First-principles data

We ran PBEsol on In<sub>2</sub>Ga<sub>6</sub>P<sub>6</sub>SbAs (#1) and found that its unit-cell volume (16 atoms) is 362.2 Å³. When Y<sub>5</sub>NiAu<sub>4</sub> (#123) is calculated with PBEsol, the volume of the conventional unit cell (Z = 1) is 216.6 Å³. We ran r2SCAN on BaSr<sub>2</sub>SiO<sub>5</sub> (#69) and found that its cell volume is 1092 Å³, its number of atoms in the cell is 72 and its volume per atom is 15.16 Å³. We ran r2SCAN on BaLa<sub>2</sub>ZnTe<sub>5</sub> (#140) and found that its volume of the conventional unit cell is 1209 Å³, its number of formula units Z is 4 and its volume per atom is 33.60 Å³. We ran AM05 on ScB<sub>3</sub>N<sub>4</sub> (#215) and found that its unit cell volume (Z = 1) is 61.84 Å³ and its volume per atom is 7.730 Å³. We ran r2SCAN on Na<sub>15</sub>AuMo<sub>8</sub>O<sub>32</sub> (#12) and found that its volume of the unit cell (112 atoms) is 1511 Å³. We ran LDA on VMo3N4 (P-3m1) and found that its unit-cell volume (8 atoms) is 74.88 Å³. We ran r2SCAN+rVV10 on HgAs<sub>2</sub> (#164) and found that its conventional cell volume is 80.64 Å³ and its number of formula units Z is 1. We ran PBEsol on HfWO4 (Pc) and found that its unit cell volume (Z = 2) is 129.4 Å³ and its volume per atom is 10.78 Å³. When Zr<sub>2</sub>Pd<sub>9</sub>Bi (#123) is calculated with r2SCAN, the cell volume (12 atoms) is 197.0 Å³. When IrNi<sub>2</sub>Cu (#123) is calculated with MACE-MPA-0 (machine-learned potential), the cell volume (4 atoms) is 48.26 Å³. When Zr<sub>6</sub>Al<sub>2</sub>O (#225) is calculated with r2SCAN, the unit-cell volume (Z = 4) is 692.3 Å³. We ran r2SCAN on clinopyroxene ZnSiO<sub>3</sub> and found that its unit cell volume is 443.6 Å³ and its number of atoms in the cell is 40. When Fe<sub>3</sub>PtAl<sub>4</sub> (#123) is calculated with MACE-MPA-0 (machine-learned potential), the conventional cell volume (8 atoms) is 99.19 Å³ and the volume per atom is 12.40 Å³. When Pt2SeTe3 (Pm) is calculated with PBEsol, the conventional cell volume is 138.9 Å³, the number of formula units Z is 1 and the volume per atom is 23.14 Å³. We ran r2SCAN on Pt<sub>2</sub>Al<sub>3</sub> (#164) and found that its volume of the unit cell (Z = 1) is 79.65 Å³. When Cu3As (Pm-3m) is calculated with optB88-vdW, the unit-cell volume is 97.93 Å³ and the number of formula units Z is 1. When CdSnBe<sub>2</sub>Te<sub>4</sub> (#5) is calculated with LDA, the unit cell volume (16 atoms) is 424.1 Å³ and the volume per atom is 26.50 Å³. When Hg<sub>2</sub>SiTe<sub>4</sub> (#121) is calculated with MACE-MPA-0 (machine-learned potential), the unit cell volume (14 atoms) is 505.0 Å³. When Zn<sub>2</sub>Cd<sub>2</sub>S<sub>3</sub>Se (#38) is calculated with r2SCAN, the unit cell volume is 369.9 Å³ and the number of formula units Z is 2. When Ca<sub>2</sub>YH<sub>2</sub>F<sub>5</sub> (#44) is calculated with r2SCAN, the cell volume V (20 atoms) is 238.4 Å³. We ran r2SCAN on VCrB (#46) and found that its unit cell volume is 117.8 Å³, its number of atoms in the cell is 12 and its volume per atom is 9.816 Å³. We ran PBEsol on Ta<sub>2</sub>CrSi<sub>6</sub> (#21) and found that its volume of the conventional unit cell is 243.6 Å³ and its number of formula units Z is 2. We ran HSEsol on Ba3Ge2O4Te3 (R3m) and found that its unit-cell volume (hexagonal axes, Z = 3) is 918.0 Å³ and its volume per atom is 25.50 Å³. When MnCoSi<sub>4</sub> (#123) is calculated with PBEsol, the unit-cell volume (6 atoms) is 74.85 Å³. When W<sub>4</sub>CoSi (#97) is calculated with r2SCAN, the unit-cell volume (12 atoms) is 170.4 Å³ and the volume per atom is 14.20 Å³. When Sc<sub>5</sub>Ir (#12) is calculated with PBEsol, the unit-cell volume (Z = 2) is 255.2 Å³. We ran r2SCAN on Y<sub>2</sub>Ti<sub>2</sub>GeSi (#99) and found that its unit cell volume is 125.3 Å³, its number of formula units Z is 1 and its volume per atom is 20.89 Å³. When Ni4GaAl (C2/m) is calculated with r2SCAN, the unit cell volume (12 atoms) is 136.1 Å³ and the volume per atom is 11.34 Å³. When Ti<sub>2</sub>WIn (#123) is calculated with r2SCAN-L, the cell volume V (4 atoms) is 70.12 Å³. We ran LDA on VMoN2 (P-6m2) and found that its volume of the conventional unit cell is 35.82 Å³ and its number of atoms in the cell is 4. We ran CHGNet 0.3.0 (machine-learned potential) on GeSi<sub>3</sub> (#160) and found that its unit cell volume (hexagonal axes) is 254.3 Å³ and its number of formula units Z is 3.